## yttrium bismuth telluride YBiTe [P4/nmm]
DFT (PBE) results
ρ: 7.80 g cm⁻³
energy relative to competing phases: -5 meV per atom
atomisation energy per atom: 4.06 eV/atom
N(EF): 0.21 per eV per atom

## zirconium copper germanide ZrCuGe [Pnma]
DFT (r2SCAN) results
ρ: 7.81 g cm⁻³
energy relative to competing phases: 5 meV per atom
atomisation energy per atom: 5.13 eV/atom
N(EF): 0.40 per eV per atom

## bismuth platinum iodide BiPtI [P3m1]
r2SCAN+D4 results
ρ: 10.26 g cm⁻³
N(EF): 0.22 per eV per atom

## NbIBr2Cl [P-1]
DFT (r2SCAN) results
ρ: 4.23 g cm⁻³
energy relative to competing phases: 23 meV per atom
atomisation energy per atom: 3.39 eV/atom

## barium hafnium nitride BaHfN2 [P4/nmm]
DFT (r2SCAN) results
ρ: 7.97 g cm⁻³
energy relative to competing phases: -115 meV per atom
atomisation energy per atom: 6.07 eV/atom

## orthorhombic tungsten phosphide
DFT (PBEsol) results
ρ: 12.50 g cm⁻³
N(EF): 0.40 per eV per atom
measured: density 12.4 g/cm³

## sodium lithium iron oxide NaLiFeO3 [Fdd2]
r2SCAN+U results
ρ: 3.83 g cm⁻³
energy relative to competing phases: 20 meV per atom

## TlCr(SO4)2 [C2/m]
r2SCAN+U results
ρ: 4.38 g cm⁻³

## Lu3O4I [R-3m]
DFT (r2SCAN) results
ρ: 9.05 g cm⁻³
energy relative to competing phases: 137 meV per atom
atomisation energy per atom: 6.57 eV/atom

## Mn2O(PO4) [C2/c]
DFT (r2SCAN) results
ρ: 4.01 g cm⁻³
atomisation energy per atom: 5.25 eV/atom

## TmPdGe2 [Immm]
DFT (r2SCAN) results
ρ: 9.26 g cm⁻³
energy relative to competing phases: 34 meV per atom
N(EF): 0.33 per eV per atom

## GdOI [P4/nmm]
r2SCAN+rVV10 results
ρ: 6.90 g cm⁻³
energy relative to competing phases: -192 meV per atom
atomisation energy per atom: 5.86 eV/atom